r2SCAN+rVV10 gives ordered In₀.₅Al₀.₅Se (I4/mcm, no. 140) a cell volume (16 atoms) of 405.4 Å³ and a volume per atom of 25.34 Å³. MACE-MPA-0 (machine-learned potential) gives LaY₂RhPd₂In₃ (Amm2, no. 38) a cell volume of 412.9 Å³ and a number of atoms in the cell of 18. HSE06 hybrid DFT gives Sr2CaS3 (P-3m1) a cell volume (6 atoms) of 155.9 Å³. r2SCAN meta-GGA gives LiBa₂WO₆ (Fm3̄m, no. 225) a cell volume (40 atoms) of 548.4 Å³ and a volume per atom of 13.71 Å³. HSE06+D3(BJ) gives YSbS₄ (P2/m, no. 10) a cell volume of 138.3 Å³, a number of formula units Z of 1 and a volume per atom of 23.04 Å³. r2SCAN meta-GGA predicts that Ti₂IrPdGa₂ (P6̄m2, no. 187) has a cell volume of 89.82 Å³ and a number of atoms in the cell of 6. revPBE+D3 gives Cd₂SnO₄ (Pbam, no. 55) a cell volume of 180.9 Å³ and a number of atoms in the cell of 14. r2SCAN meta-GGA predicts that YCoC (P4/mmm) has a cell volume of 45.99 Å³, a number of atoms in the cell of 3 and a volume per atom of 15.33 Å³. MACE-MPA-0 (machine-learned potential) predicts that ordered GaAl₀.₅In₀.₅NAs (P3m1, no. 156) has a cell volume (8 atoms) of 142.6 Å³ and a volume per atom of 17.82 Å³. PET-OMAD-S (machine-learned potential) predicts that Li₄Ti₄Pt₄AlGa₃ (I4mm, no. 107) has a cell volume of 471.6 Å³ and a number of formula units Z of 2. DFT (PBEsol) gives TaCuAl₄ (P4/mmm, no. 123) a cell volume (Z = 1) of 105.8 Å³ and a volume per atom of 17.64 Å³. r2SCAN meta-GGA predicts that Pd4SnSe8 (F-43m) has a cell volume of 1247 Å³ and a number of formula units Z of 4.